Simulation summary

Cs2SrCdBiAs in Pbam, no. 55 by HSE06 with spin-orbit coupling → HSE06 spin splitting at the conduction band minimum 0.000 meV, bandgap calculated using HSE06 with SOC 0.21 eV, VBM spin splitting (HSE06) 0.000 meV, coefficient of the k-linear term in the valence-band-edge spin splitting calculated with HSE06 0.00 eV Å, HSE06 linear spin-splitting constant α_CBM 0.00 eV Å, direct–fundamental bandgap difference ΔEg in HSE06 with SOC 0.00 eV